DFT results

orthorhombic La-Pd-In compound LaPd3In6 (space group Pmmn, #59)
functional: r2SCAN
formation enthalpy: -0.63 eV per atom

tetragonal ordered YMg0.5Zn1.5Au2 (space group P-4m2, #115)
functional: r2SCAN
interband part of Im ε(ω) at a photon energy of 0.5 eV: 115
interband part of Im ε(ω) at a photon energy of 0.75 eV: 57
interband part of Im ε(ω) at a photon energy of 1 eV: 29
interband part of Im ε(ω) at a photon energy of 1.25 eV: 19
interband part of Im ε(ω) at a photon energy of 1.5 eV: 15
interband part of Im ε(ω) at a photon energy of 2 eV: 7.6

Cd4Te3Se (space group I-42m), (110) surface
functional: r2SCAN+rVV10
surface semilocal IP: 5.62 eV
CBM depth below vacuum (semi-local functional): 4.54 eV

cubic Cs3Pb4Cl12 (cesium lead chloride) (space group Im-3, #204)
functional: r2SCAN+rVV10
unscreened free-electron (Drude) plasma energy: 1.82 eV
lowest volume plasmon energy E_p: 0.96 eV
interband transition threshold: 2.79 eV
above-plasmon transparency window width: 1.83 eV
solar energy absorption of an opaque layer: 85 %
visible light transmittance of a 10 nm film: 92 %